Calculated properties

At the r²SCAN+U level, F₆NiSc [R3̄] shows a volume of the unit cell (hexagonal axes, Z = 3) of 311.3 Å³.
At the DFT-HSE06 level, IOSc [P4/m] shows a volume of the unit cell of 807.4 Å³ and a number of atoms in the cell of 24.
According to GFN1-xTB (tight binding), HgPb₃Se₃Te [R3m] has a volume of the unit cell (hexagonal axes, Z = 3) of 704.2 Å³.
According to DFT-HSE06, Sb₂SnZn [I4̄2d] has a volume of the unit cell of 506.6 Å³ and a number of formula units Z of 4.
At the DFT-PBEsol level, Hf₂OPd [Cmcm] shows a volume of the unit cell (16 atoms) of 235.3 Å³ and a volume per atom of 14.70 Å³.
At the DFT-r2SCAN level, Ge₃Pd₂Ta [Pnma] shows a volume of the unit cell (Z = 4) of 397.2 Å³.
According to DFT-r2SCAN, Sr3Ca3CuNi4O15 [P1] has a volume of the unit cell (Z = 1) of 314.3 Å³.
According to EAM (force field), Pd [Im3̄m] has a volume of the unit cell of 30.34 Å³ and a number of atoms in the cell of 2.
At the r²SCAN+rVV10 level, hexahydroborite (Ca[B(OH)₄]₂·2H₂O) shows a volume of the unit cell of 389.0 Å³, a number of formula units Z of 2 and a volume per atom of 7.780 Å³.
According to r²SCAN+rVV10, As₄Ca₂GeNa₄ [Cc] has a volume of the unit cell of 1090 Å³ and a number of formula units Z of 4.
At the r²SCAN+D4 level, I2O5 [C2] shows a volume of the unit cell (14 atoms) of 205.2 Å³ and a volume per atom of 14.66 Å³.
According to DFT-PBEsol, Mg2BiTaN4 [I-4m2] has a volume of the unit cell (16 atoms) of 192.1 Å³.
At the DFT-PBEsol level, AlB2N2P [Imm2] shows a volume of the unit cell of 156.9 Å³, a number of atoms in the cell of 12 and a volume per atom of 13.08 Å³.
According to RPBE, ordered NbAs₀.₅P₀.₅ [Imm2] has a volume of the unit cell of 138.1 Å³, a number of atoms in the cell of 8 and a volume per atom of 17.27 Å³.
According to HSE06+D3(BJ), S₈SnV₂W [P2/m] (remark: doubtful: the cell isn't fully relaxed) has a volume of the unit cell (Z = 1) of 220.4 Å³.
According to MACE-MPA-0 (machine-learned potential), ordered Mg₀.₂₅Cd₀.₅Zn₀.₂₅Se [R3m] has a volume of the unit cell (hexagonal axes) of 667.0 Å³ and a number of atoms in the cell of 24.
According to DFT-PBE, AgInIr₄O₈ [F4̄3m] has a volume of the unit cell of 731.7 Å³ and a number of formula units Z of 4.
At the r²SCAN+rVV10 level, GeO₆Zr₂ [C2/c] shows a volume of the unit cell of 772.6 Å³, a number of formula units Z of 8 and a volume per atom of 10.73 Å³.
At the DFT-r2SCAN level, CsCuS₃Zr [Cmcm] shows a volume of the unit cell (Z = 4) of 581.5 Å³.
At the PET-MAD-S 1.6 (machine-learned potential) level, L12 Cu3Ag [Pm-3m] shows a volume of the unit cell of 51.92 Å³ and a number of atoms in the cell of 4.
At the DFT-r2SCAN level, TaPtAl [I4mm] shows a volume of the unit cell of 93.00 Å³, a number of formula units Z of 2 and a volume per atom of 15.50 Å³.
According to r²SCAN+rVV10, 6H-perovskite Ba₃O₉Sb₂Zn has a volume of the unit cell of 426.3 Å³, a number of atoms in the cell of 30 and a volume per atom of 14.21 Å³.
At the DFT-PBEsol level, O₂Ti [P3₂21] shows a volume of the unit cell of 177.3 Å³ and a number of formula units Z of 3.
According to DFT-r2SCAN, FeMnSi₄ [P4/mmm] has a volume of the unit cell (Z = 1) of 75.00 Å³.
At the DFT-r2SCAN level, Ge₂Sb [Cmcm] shows a volume of the unit cell (12 atoms) of 330.1 Å³.
At the DFT-r2SCAN level, Al₆LiO₁₈Sr₆Ta [R3̄] shows a volume of the unit cell (hexagonal axes) of 1327 Å³ and a number of atoms in the cell of 96.
At the PW91 level, BiNbO₆Sr₂ [Pmm2] shows a volume of the unit cell of 175.6 Å³, a number of atoms in the cell of 10 and a volume per atom of 17.56 Å³.
According to BEEF-vdW, C₃HfTa₂V [R3m] has a volume of the unit cell (hexagonal axes) of 257.8 Å³, a number of formula units Z of 3 and a volume per atom of 12.28 Å³.
At the DFT-PBEsol level, CdMgS₃Zn [P1] shows a volume of the unit cell of 264.3 Å³, a number of formula units Z of 2 and a volume per atom of 22.02 Å³.
According to DFT-r2SCAN, O₆Sr₃Tm₂ [R3] has a volume of the unit cell (hexagonal axes) of 534.9 Å³ and a number of atoms in the cell of 33.
At the DFT-r2SCAN level, AmLiO₆Ti₂ [Pmc2₁] shows a volume of the unit cell (Z = 2) of 222.8 Å³.
At the r²SCAN+SOC level, GeMgS₄Tl₂ [I4̄2m] shows a volume of the unit cell of 392.6 Å³, a number of atoms in the cell of 16 and a volume per atom of 24.54 Å³.